Computed values

LaCu7O12 (space group Im-3) by r2SCAN+U -> volume of the conventional unit cell 389.2 Å³, number of atoms in the cell 40
RbK2PbF8 (space group P2/m, #10) by DFT-r2SCAN -> volume of the conventional unit cell (Z = 1) 235.1 Å³
Co$_{2}$FeGa (space group P4/mmm, #123) by DFT-r2SCAN -> unit cell volume (Z = 1) 45.92 Å³
Mg$_{3}$TaO$_{3}$F$_{5}$ (space group Pmm2, #25) by DFT-r2SCAN -> conventional cell volume 134.2 Å³, number of atoms in the cell 12, volume per atom 11.18 Å³
MgCd5Te6 (space group Pm) by DFT-PBEsol -> volume of the conventional unit cell (Z = 1) 408.4 Å³, volume per atom 34.03 Å³
NbVO4 (space group P21212) by r2SCANh -> cell volume V 130.8 Å³, number of formula units Z 2
pyrite FeS2 (space group Pa-3) by DFT-PBE -> unit-cell volume (12 atoms) 157.8 Å³
In$_{8}$AlGaP$_{6}$Sb$_{4}$ (space group C2, #5) by DFT-PBEsol -> cell volume 1108 Å³, number of formula units Z 2